Computed values

formula & symmetry & functional & result \\
\hline
Sr2Pd2Al & Fdd2 & DFT-PBEsol & unit cell volume 958.9 Å³; number of formula units Z 8 \\
Hf4Ag2AlN2 & P63/mmc & DFT-r2SCAN & unit cell volume 290.0 Å³; number of formula units Z 2; volume per atom 16.11 Å³ \\